orthorhombic PrRhO3 (space group Pnma, orthorhombic) by DFT (r2SCAN) => mean phonon frequency (Pr) 141 cm-1, mean phonon frequency (Rh) 235 cm-1, mean phonon frequency (O) 423 cm-1
UO2(SeO3) (space group C2/c) by r2SCAN+D4 => density 5.67 g/cm³
tetragonal Ca2AuAl7 (space group P4mm, tetragonal) by DFT (r2SCAN) => bulk modulus 71 GPa
Mg2NiCuGe2 (space group Ibam) by DFT (r2SCAN) (remark: metallic, and in good metals electrons carry most of the heat) => bulk over shear modulus 2.14, longitudinal sound speed 5.07 km/s, transverse sound speed 2.72 km/s, mean sound speed 3.04 km/s, Debye temperature 359 K, minimum lattice thermal conductivity 0.92 W/(m K)
tetragonal TiPd2Co (space group P4/mmm, tetragonal) by DFT-PBEsol => lowest optical phonon at the zone centre (negative if imaginary) 126.9 cm⁻¹
monoclinic C2H6Te2 (space group C2/c, monoclinic) by r2SCAN + SOC => valence spin splitting 0.00 meV, valence spin splitting coefficient α 0.00 eV Å, conduction spin splitting 0.00 meV, conduction spin splitting coefficient α 0.00 eV Å
rhombohedral KGdTe2 (space group R-3m, rhombohedral), -0.8% uniaxial strain along [0001] by DFT (r2SCAN) => lowest optical phonon at the zone centre (negative if imaginary) 89.12 cm⁻¹
Ca2PtO4 (space group Cmmm), holes by r2SCAN + SOC => Seebeck coefficient at 300 K (doping 1e+18 per cm³) 632 μV/K, Seebeck coefficient at 300 K (doping 1e+19 per cm³) 434 μV/K, Seebeck coefficient at 300 K (doping 1e+20 per cm³) 242 μV/K, Seebeck coefficient at 300 K (doping 1e+21 per cm³) 87 μV/K
γ-Ti3O5 (space group C2/c), (10-1) surface by DFT (r2SCAN) => work function 4.2 eV
orthorhombic Mg3PtZn (space group Pmmn, orthorhombic) by DFT (r2SCAN) (remark: metallic, and in good metals electrons carry most of the heat) => bulk over shear modulus 2.57, longitudinal sound speed 4.17 km/s, transverse sound speed 2.11 km/s, mean sound speed 2.36 km/s, Debye temperature 267 K, minimum lattice thermal conductivity 0.67 W/(m K)
orthorhombic C2N2Se3 (space group Pnma, orthorhombic), on the lattice of C2N2S3 by PBEsol+D3(BJ) => theoretical band gap 1.7 eV
monoclinic Na4P4O8N4H4·2H2O (space group C2/c, monoclinic), (100) facet, terminated by a half-occupied layer of Na2H2, with O beneath, from the bulk band edges by DFT (r2SCAN) => surface electron affinity -0.6 eV
Sc3TiPt2 (space group P4/mmm) by hybrid DFT (HSE06) => volume 19 Å³/atom
rhombohedral SrCa2Pt9 (space group R-3m, rhombohedral) by DFT (r2SCAN) => mean interband ε2 from 800 to 2500 nm 49
orthorhombic Ba2LaInS5 (space group Cmc2_1, orthorhombic), at 600 K by r2SCAN+rVV10 => lattice thermal conductivity within one 100 nm grain (a) 1.1 W/(m K), lattice thermal conductivity within one 100 nm grain (b) 0.40 W/(m K), lattice thermal conductivity within one 100 nm grain (c) 0.49 W/(m K)
zinc-blende gallium phosphide, Sb diffusing interstitially, q=-1 by DFT (r2SCAN) => migration barrier (in all three dimensions) 1.81 eV
cubic Rb2CuScCl6 (space group Fm-3m, cubic), temperature: 300, bands: hse06, carriers: electrons, doping: 19 by AMSET without the carriers' screening of phonons (r2SCAN's bands fitted to HSE06's, with spin-orbit coupling) => mobility of electrons at 300 K by AMSET 0.0 cm²/(V s), mobility of electrons at 300 K by AMSET along the second-best axis 0.0 cm²/(V s), share of polar phonons in the pure crystal's scattering of electrons at 300 K 97 %, rate at which polar phonons scatter electrons in the pure crystal at 300 K 1143.1 per ps, mobility with 10¹⁹ electrons per cm³ at 300 K by AMSET 0.0 cm²/(V s), conductivity with 10¹⁹ electrons per cm³ at 300 K by AMSET 0.00 S/cm
tetragonal Pd5SnSi (space group P4/mmm, tetragonal) by r2SCAN + SOC (remark: The undoped crystal's own electrons and holes change the coefficient by 10 μV/K or more up to 10²⁰ per cm³ at 300 K, up to 10²¹ at 600 K and up to 10²¹ at 900 K, and the second set's often at heavier doping and lower temperature too. Those values hang on the overlap, and on giving electrons and holes the same relaxation time) => undoped Seebeck coefficient (a, 300 K) 4 μV/K, undoped Seebeck coefficient (a, 600 K) 7 μV/K, undoped Seebeck coefficient (a, 900 K) 9 μV/K, undoped Seebeck coefficient (c, 300 K) 3 μV/K, undoped Seebeck coefficient (c, 600 K) 6 μV/K, undoped Seebeck coefficient (c, 900 K) 8 μV/K
trigonal TiS2(0001)/orthorhombic BaCO3(100) heterojunction by r2SCAN+rVV10 with HSE06 band edges => valence offset (film less substrate) 0.69 eV, conduction offset (film less substrate) -4.96 eV
Cu2MgSiS4 (space group I-42m), S vacancy by hybrid DFT (HSE06) => transition level above valence band (+2/0) 0.47 eV, transition level below conduction band (+2/0) 2.50 eV, transition level above valence band (0/-1) 2.43 eV, transition level below conduction band (0/-1) 0.55 eV, transition level above valence band (-1/-2) 2.54 eV, transition level below conduction band (-1/-2) 0.43 eV
tetragonal dinickel silicide (space group P4/nmm, tetragonal) by DFT (r2SCAN) => energy of formation -0.5 eV/atom; vs measured: Ni2Si (Pnma): formation enthalpy = -144 kJ/mol (298 K)
rhombohedral Ta2VMo2 (space group R-3m, rhombohedral) by HISS => density of states within about 0.2 eV of the Fermi level 0.605 states/eV per atom, shear modulus (Hill average) 69.84 GPa, Young's modulus (Hill average) 190.9 GPa, elastic constant C11 332.6 GPa, elastic constant C12 203.1 GPa, elastic constant C13 200.5 GPa
triclinic RbSnAlF6 (space group P1, triclinic) by DFT (r2SCAN) => mean electron mass 1.07 m_e
BaLa2In2 (space group P4/mbm) by DFT (r2SCAN) => electrons per atom (filled shells, Ba 5p) 5.9, band centre from the Fermi level (filled shells, Ba 5p) -14.55 eV, electrons per atom (filled shells, La 5d) 2.3, band centre from the Fermi level (filled shells, La 5d) -1.59 eV, electrons per atom (filled shells, La 4f) 0.2, band centre from the Fermi level (filled shells, La 4f) -0.76 eV
monoclinic Li3MnSbO6 (space group C2, monoclinic) by r2SCAN+U => distance to the next valence band of its spin 0.12 eV
Te (space group R-3) by r2SCAN+rVV10 => rms displacement along one axis at 298 K (Te) 0.135 Å
rhombohedral Pd3SeS5 (space group R3, rhombohedral), +2% biaxial strain in the (0001) plane by HSE06+D3(BJ) => density of states within about 0.2 eV of the Fermi level 0.218 states/eV per atom
CsCl-type TmTl(110) on a cubic RbCaF3(110) substrate by r2SCAN+rVV10 => shortest distance across 2.12 Å, interface dipole 1.87 eV
monoclinic ditellurium pentoxide (space group P2_1, monoclinic) by DFT (r2SCAN) => net moment 0.0 μB/atom
Zr6TaZn5 (space group Immm) by DFT (r2SCAN) => mean interband ε2 from 800 to 2500 nm 30
inverse spinel zinc orthostannate (space group P4_122, tetragonal), 1s core orbital of oxygen, reference: IrO2, in space group 136 by DFT (r2SCAN) => binding energy from the valence band top 528.62 eV, binding energy shift -1.38 eV, initial state part of the shift -2.89 eV, screening part of the shift 1.51 eV
tetragonal Y3Ge2 (space group P4/mbm, tetragonal) by DFT (r2SCAN) => states at the Fermi level per eV per atom of its element (Y 4d) 0.69, states at the Fermi level per eV per atom of its element (Ge 4s) 0.019, states at the Fermi level per eV per atom of its element (Ge 4p) 0.22